## Hg2Zn5S5Se2 (space group R3m)
PBEsol results
unit cell volume (hexagonal axes, 42 atoms): 916.4 Å³
volume per atom: 21.82 Å³